Computed values

1. barium iridium antimonide (BaIr₂Sb₂) [I4/mmm]: DFT (LDA) (remark: without LO-TO splitting) maximum zone-center phonon frequency (no LO-TO splitting) 208 cm-1
2. ordered InP₀.₄As₀.₄Sb₀.₂ [C2]: GFN1-xTB (tight binding) (remark: without LO-TO splitting) maximum zone-center phonon frequency (no LO-TO splitting) 331 cm-1
3. TiPtRu₂ intermetallic [P2₁/m]: PET-OMat-S (machine-learned potential) (remark: without LO-TO splitting) maximum zone-center phonon frequency (no LO-TO splitting) 238 cm-1
4. cadmium indium sulfide (CdIn₂S₄) [I-42m], [001]–[100] shear strain: +4.5%: DFT-r2SCAN (remark: without LO-TO splitting) maximum zone-center phonon frequency (no LO-TO splitting) 326 cm-1; vs observed: unstrained CdIn2S4 (spinel, Fd-3m): highest zone-centre phonon = 374 cm⁻¹ (76 K, A1g, Raman)
5. lithium rhodium sulfide (LiRhS₄) [P2₁/c]: DFT-r2SCAN (remark: without LO-TO splitting) maximum zone-center phonon frequency (no LO-TO splitting) 485 cm-1
6. beryllium zinc lead arsenide (BeZnPb₂As₄) [I-42m]: MACE-MPA-0 (machine-learned potential) (remark: without LO-TO splitting) maximum zone-center phonon frequency (no LO-TO splitting) 479 cm-1
7. Sb₃AlN₃P [P3m1]: DFT-r2SCAN (remark: without LO-TO splitting) maximum zone-center phonon frequency (no LO-TO splitting) 627 cm-1
8. indium vanadium oxide (In₂VO₅) [Pna2₁]: r²SCAN+U (remark: without LO-TO splitting) maximum zone-center phonon frequency (no LO-TO splitting) 795 cm-1
9. hafnium palladium silicide (HfPdSi) [P-62m]: DFT-r2SCAN (remark: without LO-TO splitting) maximum zone-center phonon frequency (no LO-TO splitting) 355 cm-1
10. cesium gadolinium zinc selenide (CsGdZnSe₃) [Cmcm]: r²SCAN+rVV10 (remark: without LO-TO splitting) maximum zone-center phonon frequency (no LO-TO splitting) 233 cm-1
11. SrCaCu2 [Fm-3m]: DFT-r2SCAN (remark: without LO-TO splitting) maximum zone-center phonon frequency (no LO-TO splitting) 173 cm-1
12. IrTaP₃O₁₂ [P1]: DFT-r2SCAN (remark: without LO-TO splitting) maximum zone-center phonon frequency (no LO-TO splitting) 1223 cm-1
13. sulvanite-type TaCu₃Se₄ [P-43m]: HSEsol (remark: without LO-TO splitting) maximum zone-center phonon frequency (no LO-TO splitting) 290 cm-1
14. magnesium telluride (MgTe) [Pmmn]: DFT-PBEsol (remark: without LO-TO splitting) maximum zone-center phonon frequency (no LO-TO splitting) 289 cm-1
15. yttrium nickel phosphide (YNi₆P₄) [P-6m2]: SevenNet-l3i5 (machine-learned potential) (remark: without LO-TO splitting) maximum zone-center phonon frequency (no LO-TO splitting) 356 cm-1
16. cesium manganese oxide (CsMnO₂) [Fd-3m]: DFT-PBEsol (remark: without LO-TO splitting) maximum zone-center phonon frequency (no LO-TO splitting) 612 cm-1